Computed values

| Compound | Space group | Method | Result |
|---|---|---|---|
| PbUO₂(SeO₃)₂ | Pmc2₁ | r2SCAN | DOS effective mass md* of the conduction band 38 mₑ; 300 K effective density of conduction-band states NC 5.8e+21 per cm³; E_CB2 − E_CB1 0.00 eV; effective mass of holes 4.7 mₑ; valence band DOS mass 5.3 mₑ; effective density of states at the valence band edge at room temperature 3.1e+20 per cm³ |
| NaTlPuF₆ | P3̄1c | r2SCAN | DOS effective mass md* of the conduction band 21 mₑ; 300 K effective density of conduction-band states NC 2.5e+21 per cm³; CB1–CB2 separation within the CBM spin channel 0.00 eV; ΔE from CBM to opposite-spin CBM 0.96 eV; valence band DOS mass 18 mₑ; effective density of states at the valence band edge at room temperature 1.9e+21 per cm³ |
| K₃AlO₃ | C2/m | r2SCAN | DOS effective mass md* of the conduction band 0.46 mₑ; 300 K effective density of conduction-band states NC 7.9e+18 per cm³; E_CB2 − E_CB1 2.44 eV; effective mass of holes 18 mₑ; valence band DOS mass 14 mₑ; effective density of states at the valence band edge at room temperature 1.3e+21 per cm³ |
| Sr5Ti2N6 | C2/c | r2SCAN | DOS effective mass md* of the conduction band 0.65 mₑ; 300 K effective density of conduction-band states NC 1.3e+19 per cm³; E_CB2 − E_CB1 0.23 eV; effective mass of holes 2.7 mₑ; valence band DOS mass 5.4 mₑ; effective density of states at the valence band edge at room temperature 3.1e+20 per cm³ |
| C₁₆H₂₆B₂N₂O₈ | P1 | r2SCAN+rVV10 | DOS effective mass md* of the conduction band 15 mₑ; 300 K effective density of conduction-band states NC 1.5e+21 per cm³; E_CB2 − E_CB1 0.69 eV; effective mass of holes 16 mₑ; valence band DOS mass 11 mₑ; effective density of states at the valence band edge at room temperature 9.2e+20 per cm³ |
| BaSnOTe | Pnma | r2SCAN+rVV10 | DOS effective mass md* of the conduction band 0.44 mₑ; 300 K effective density of conduction-band states NC 7.3e+18 per cm³; E_CB2 − E_CB1 0.04 eV; effective mass of holes 0.56 mₑ; valence band DOS mass 1.5 mₑ; effective density of states at the valence band edge at room temperature 4.5e+19 per cm³ |
| Bi₂Ge₂S₅ | P3̄m1 | r2SCAN+rVV10 | DOS effective mass md* of the conduction band 0.44 mₑ; 300 K effective density of conduction-band states NC 7.2e+18 per cm³; E_CB2 − E_CB1 0.58 eV; effective mass of holes 0.49 mₑ; valence band DOS mass 1.6 mₑ; effective density of states at the valence band edge at room temperature 4.9e+19 per cm³ |
| Ra₂SrPuO₆ | P2₁/c | r2SCAN | DOS effective mass md* of the conduction band 32 mₑ; 300 K effective density of conduction-band states NC 4.5e+21 per cm³; CB1–CB2 separation within the CBM spin channel 0.00 eV; effective mass of holes 8.1 mₑ; valence band DOS mass 6.9 mₑ; effective density of states at the valence band edge at room temperature 4.5e+20 per cm³ |
| Cs₃YAc₂S₆ | C2/m | r2SCAN+rVV10 | DOS effective mass md* of the conduction band 1.1 mₑ; 300 K effective density of conduction-band states NC 3.1e+19 per cm³; E_CB2 − E_CB1 0.44 eV; effective mass of holes 2.3 mₑ; valence band DOS mass 4.9 mₑ; effective density of states at the valence band edge at room temperature 2.7e+20 per cm³ |
| LaAcCuO₄ | I4mm | r2SCAN | DOS effective mass md* of the conduction band 3.6 mₑ; 300 K effective density of conduction-band states NC 1.7e+20 per cm³; CB1–CB2 separation within the CBM spin channel 2.58 eV; effective mass of holes 1.7 mₑ; valence band DOS mass 3.9 mₑ; effective density of states at the valence band edge at room temperature 1.9e+20 per cm³ |
| Ba4GeSiS8 | Pmc21 | r2SCAN+rVV10 | DOS effective mass md* of the conduction band 1.3 mₑ; 300 K effective density of conduction-band states NC 3.8e+19 per cm³; E_CB2 − E_CB1 0.05 eV; effective mass of holes 1.3 mₑ; valence band DOS mass 4.9 mₑ; effective density of states at the valence band edge at room temperature 2.8e+20 per cm³ |
| K4(H6TeO6)(P4O12)·2H2O | C2/c | r2SCAN | DOS effective mass md* of the conduction band 1.3 mₑ; 300 K effective density of conduction-band states NC 3.6e+19 per cm³; E_CB2 − E_CB1 0.00 eV; effective mass of holes 18 mₑ; valence band DOS mass 13 mₑ; effective density of states at the valence band edge at room temperature 1.2e+21 per cm³ |
| SrMgSF₂ | P4mm | r2SCAN | DOS effective mass md* of the conduction band 0.44 mₑ; 300 K effective density of conduction-band states NC 7.4e+18 per cm³; E_CB2 − E_CB1 0.45 eV; effective mass of holes 1.3 mₑ; valence band DOS mass 4.8 mₑ; effective density of states at the valence band edge at room temperature 2.7e+20 per cm³ |
| Ba₄As₂ICl | P2/m | r2SCAN+rVV10 | DOS effective mass md* of the conduction band 0.91 mₑ; 300 K effective density of conduction-band states NC 2.2e+19 per cm³; E_CB2 − E_CB1 0.02 eV; effective mass of holes 3.0 mₑ; valence band DOS mass 5.6 mₑ; effective density of states at the valence band edge at room temperature 3.3e+20 per cm³ |
| Fr₃Rb₂IO₆ | C2/m | r2SCAN | DOS effective mass md* of the conduction band 0.34 mₑ; 300 K effective density of conduction-band states NC 5e+18 per cm³; E_CB2 − E_CB1 2.48 eV; effective mass of holes 6.0 mₑ; valence band DOS mass 15 mₑ; effective density of states at the valence band edge at room temperature 1.5e+21 per cm³ |
| CaAl₂Te₄ | I422 | r2SCAN+rVV10 | DOS effective mass md* of the conduction band 0.30 mₑ; 300 K effective density of conduction-band states NC 4.1e+18 per cm³; E_CB2 − E_CB1 1.23 eV; effective mass of holes 0.55 mₑ; valence band DOS mass 1.7 mₑ; effective density of states at the valence band edge at room temperature 5.5e+19 per cm³ |